Calculated properties

compound & symmetry & theory & width of the photon-energy range with hyperbolic dispersion [eV] & ⟨ε$_{2}$^inter⟩ (800–2500 nm) \\
\hline
Ca$_{2}$LaAg$_{4}$ & Immm, No. 71 & r2SCAN & 0.00 & 37 \\
Sc$_{8}$CO$_{3}$N$_{4}$ & R$\bar{3}$m, No. 166 & r2SCAN & 0.00 & 2.2 \\
Ba$_{2}$SnAs$_{2}$ & P4/mbm, No. 127 & r2SCAN+rVV10 & 0.00 & 15 \\
Y$_{3}$NiSn$_{3}$Ge$_{2}$ & P$\bar{6}$2m, No. 189 & r2SCAN & 0.00 & 36 \\
MgPtGe & Pnma, No. 62 & r2SCAN & 0.00 & 40 \\
Sc$_{3}$FePd$_{2}$ & P4/mmm, No. 123 & r2SCAN & 0.00 & 25 \\
La$_{2}$Cu$_{3}$Zn$_{4}$Ga & P$\bar{4}$m2, No. 115 & r2SCAN & 0.00 & 49 \\
HfAuGe$_{2}$ & P4/nmm, No. 129 & r2SCAN & 0.00 & 46 \\
MgAu$_{2}$Ga & P6$_{3}$/mmc, No. 194 & r2SCAN & 0.00 & 20 \\
PtCu2Zn3 & P-3m1 & r2SCAN & 0.00 & 25 \\
Mg$_{5}$Ag & P$\bar{6}$2m, No. 189 & r2SCAN & 0.00 & 55 \\
Mg$_{2}$Ga$_{2}$Al$_{3}$ & Cmmm, No. 65 & r2SCAN & 0.00 & 76 \\